Computed values

- Mn2FeGe (space group P4/mmm): r2SCAN meta-GGA colour CIELAB (L*) 80, colour CIELAB (a*) -2, colour CIELAB (b*) 5, colour CIELAB (C*) 5
- rutile zinc fluoride: AM05 (remark: without LO-TO splitting) top optical phonon 495 cm-1; vs measured: highest zone-centre phonon 522 cm⁻¹ (rutile, single crystal, B2g mode)
- Mg2SnSiP4 (space group I-4), Si and Sn on each other's sites, charge: 0: r2SCAN meta-GGA energy to exchange two nearby atoms 0.21 eV
- Hf2Pt3Zn (space group P4mm): r2SCAN meta-GGA field gradient Vzz (Zn) -2.35 ×10²¹ V/m², field gradient's asymmetry (Zn) 0.00, quadrupole coupling size (Zn) 6.92 MHz, highest NQR line (Zn) 2.08 MHz
- Na3W4O12 (space group Im-3): r2SCAN meta-GGA volume 11.9 Å³/atom
- SnGe4C (space group I-4m2), at 2 gigapascals: HSE06 hybrid DFT computed band gap 0.00 eV
- BaB2Se4 (space group Cccm), N on Se's site, site 8l at 0.25 0.89 0: r²SCAN+rVV10 with HSE06 band edges transition level above valence band (0/-1) 0.96 eV, transition level below conduction band (0/-1) 1.58 eV
- HfRuI6 (space group P-31m), -0.75% biaxial strain in the (0001) plane: DFT-LDA computed smallest direct gap 1.040 eV
- K2MgPuS4 (space group P2/m): r2SCAN meta-GGA field gradient Vzz (Mg) 0.28 ×10²¹ V/m², field gradient's asymmetry (Mg) 0.36, quadrupole coupling size (Mg) 1.34 MHz, highest NQR line (Mg) 0.392 MHz
- Al8P3As4Sb (space group Pm): DFT (PBEsol) longitudinal speed of sound in a polycrystal 6.161 km/s, transverse speed of sound in a polycrystal 3.449 km/s, elastic Debye temperature 404.1 K
- Rb2K2BeAs2 (space group R-3m): TM (remark: doubtful) hole mass (harmonic mean over directions) 1.773 m_e
- Ti6O (space group P-31m): r2SCAN meta-GGA energy of formation -0.88 eV/atom
- Hf3SSeTe4 (space group P3m1), +1.6% (0001) biaxial strain, out-of-plane dimension fixed: r²SCAN+D3(BJ) mean distance to the nearest neighbour 2.769 Å, shortest distance from Hf to its first shell of neighbours 2.572 Å, longest distance from Hf to its first shell of neighbours 2.894 Å
- KTaO3 (space group Pm-3m), Sr substituting for K, 7.14% Sr: r2SCAN meta-GGA computed widest gap near the Fermi level 2.714 eV, computed gap between filled and empty levels 0.000 eV; vs measured: undoped KTaO3 (perovskite, Pm-3m): band gap 3.5 eV
- BaAuScS3 (space group P21/m): r2SCAN meta-GGA distance to the next valence band 0.68 eV
- ZrTiS4 (space group P-3m1), -2.25% (0001) biaxial strain, out-of-plane dimension fixed: r²SCAN+D3(BJ) computed band gap 0.42 eV